Computed values

1. BaCl2·H2O (Pnma), Cl-site vacancy, Wyckoff site 4c, atomic coordinates 0.4, 0.25, 0.38: r2SCAN with HSE06 band edges zero-phonon line (ZPL) for hole capture at q = 0 5.19 eV, relaxation energy E_rel (hole capture, initial charge 0) 0.94 eV, mean energy of the phonons coupled to hole capture by a centre of charge 0 41 meV, Huang–Rhys factor (lower bound) for hole capture in the 0 charge state 23.1, classical barrier for nonradiative hole capture in charge state 0 4.77 eV, luminescence band maximum for radiative capture of a hole by the defect with charge 0 4.25 eV
2. ZnAlSbTe (R3m), Te vacancy: r2SCAN+rVV10 with HSE06 band edges (remark: further charges may be stable) zero-phonon line (ZPL) for hole capture at q = -2 1.04 eV, relaxation energy E_rel (hole capture, initial charge -2) 0.21 eV, mean energy of the phonons coupled to hole capture by a centre of charge -2 19 meV, Huang–Rhys factor (lower bound) for hole capture in the -2 charge state 10.9, classical barrier for nonradiative hole capture in charge state -2 0.83 eV, luminescence band maximum for radiative capture of a hole by the defect with charge -2 0.83 eV
3. GaS (R-3m), Br on S's site: r2SCAN+rVV10 with HSE06 band edges (remark: further charges may be stable) zero-phonon line (ZPL) for hole capture at q = -1 1.67 eV, relaxation energy E_rel (hole capture, initial charge -1) 0.77 eV, mean energy of the phonons coupled to hole capture by a centre of charge -1 19 meV, classical barrier for nonradiative hole capture in charge state -1 0.27 eV, luminescence band maximum for radiative capture of a hole by the defect with charge -1 0.90 eV, 300 K emission peak width (FWHM) for capture of a VBM hole by the -1 charge state 0.48 eV
4. Ba6Sc2Al4O15 (P2/c), O-site vacancy, Wyckoff position 4g (0.32, 0.18, 0.69): r2SCAN with HSE06 band edges (remark: further charges may be stable) zero-phonon line (ZPL) for hole capture at q = 0 3.43 eV, relaxation energy E_rel (hole capture, initial charge 0) 0.98 eV, mean energy of the phonons coupled to hole capture by a centre of charge 0 63 meV, Huang–Rhys factor (lower bound) for hole capture in the 0 charge state 15.6, classical barrier for nonradiative hole capture in charge state 0 1.52 eV, luminescence band maximum for radiative capture of a hole by the defect with charge 0 2.44 eV
5. olivine-type Mg2SiSe4, Se self-interstitial: r2SCAN with HSE06 band edges zero-phonon line (ZPL) for hole capture at q = -2 2.20 eV, relaxation energy E_rel (hole capture, initial charge -2) 0.67 eV, mean energy of the phonons coupled to hole capture by a centre of charge -2 21 meV, classical barrier for nonradiative hole capture in charge state -2 0.89 eV, luminescence band maximum for radiative capture of a hole by the defect with charge -2 1.54 eV, 300 K emission peak width (FWHM) for capture of a VBM hole by the -2 charge state 0.45 eV
6. trigonal potassium fluorogermanate, substitutional O impurity at the F site: r2SCAN with HSE06 band edges zero-phonon line (ZPL) for hole capture at q = -1 4.81 eV, relaxation energy E_rel (hole capture, initial charge -1) 1.85 eV, mean energy of the phonons coupled to hole capture by a centre of charge -1 55 meV, Huang–Rhys factor (lower bound) for hole capture in the -1 charge state 33.9, luminescence band maximum for radiative capture of a hole by the defect with charge -1 2.95 eV
7. MgCd4Te5 (I-4m2), Te-site vacancy, Wyckoff site 2c, atomic coordinates 0, 0.5, 0.25: r2SCAN+rVV10 with HSE06 band edges (remark: further charges may be stable) zero-phonon line (ZPL) for hole capture at q = +1 1.33 eV, mean energy of the phonons coupled to hole capture by a centre of charge +1 7 meV, classical barrier for nonradiative hole capture in charge state +1 0.00 eV
8. tetragonal zirconium oxide, substitutional Pd impurity at the Zr site: DD-RSH-CAM zero-phonon line (ZPL) for electron capture at q = -1 3.80 eV, Franck–Condon shift for electron capture at charge -1 1.69 eV, mean phonon energy ħω for electron capture at q = -1 49 meV, classical barrier height Eb for radiationless electron capture at defect charge -1 0.66 eV, emission peak energy for radiative electron capture in charge state -1 2.11 eV, free-to-bound emission linewidth at 300 K (electron capture in charge state -1) 0.79 eV
9. BaBi2B4O10 (P21/c), Be on B's site, site 4e at 0.2 0.13 0.66: r2SCAN with HSE06 band edges (remark: further charges may be stable) zero-phonon line (ZPL) for electron capture at q = 0 3.47 eV, Franck–Condon shift for electron capture at charge 0 1.22 eV, mean phonon energy ħω for electron capture at q = 0 87 meV, classical barrier height Eb for radiationless electron capture at defect charge 0 1.03 eV, emission peak energy for radiative electron capture in charge state 0 2.24 eV, free-to-bound emission linewidth at 300 K (electron capture in charge state 0) 0.80 eV
10. Ba2PtZrO6 (Fm-3m), Pt-on-Zr antisite defect: r2SCAN with HSE06 band edges (remark: further charges may be stable) zero-phonon line (ZPL) for hole capture at q = -1 1.99 eV, relaxation energy E_rel (hole capture, initial charge -1) 0.38 eV, mean energy of the phonons coupled to hole capture by a centre of charge -1 63 meV, Huang–Rhys factor (lower bound) for hole capture in the -1 charge state 6.0, luminescence band maximum for radiative capture of a hole by the defect with charge -1 1.61 eV
11. Bi3B5O12 (Pnma), substitutional N impurity at the O site, Wyckoff site 4c, atomic coordinates 0.28, 0.25, 0.55: r2SCAN+rVV10 with HSE06 band edges zero-phonon line (ZPL) for electron capture at q = 0 3.38 eV, Franck–Condon shift for electron capture at charge 0 1.19 eV, mean phonon energy ħω for electron capture at q = 0 86 meV, classical barrier height Eb for radiationless electron capture at defect charge 0 1.00 eV, emission peak energy for radiative electron capture in charge state 0 2.19 eV, free-to-bound emission linewidth at 300 K (electron capture in charge state 0) 0.78 eV
12. γ-Ca2SiO4 (Pnma), As on Si's site: r2SCAN with HSE06 band edges zero-phonon line (ZPL) for hole capture at q = -1 3.48 eV, relaxation energy E_rel (hole capture, initial charge -1) 1.95 eV, luminescence band maximum for radiative capture of a hole by the defect with charge -1 1.53 eV, 300 K emission peak width (FWHM) for capture of a VBM hole by the -1 charge state 0.80 eV